Crystal; Space group; System; Method; Result; experiment
garnet-type Cd3Sc2Ge3O12; -; -; hybrid DFT (HSE06); "calculated Eg^dir 4.23 eV; calculated SOC-corrected band gap 4.17 eV"; -
zinc-blende CuCl; F-43m; geometry optimized with r2SCAN; CAM-B3LYP; calculated Eg^dir 5.48 eV; band gap 3.4 eV (0 K)
monoclinic Li2AgF6; C2/m; -; hybrid DFT (HSE06); calculated Eg^dir 2.04 eV; -
orthorhombic CsLi2As; Pmmn; -; hybrid DFT (HSE06); "calculated Eg^dir 1.42 eV; calculated SOC-corrected band gap 1.42 eV"; -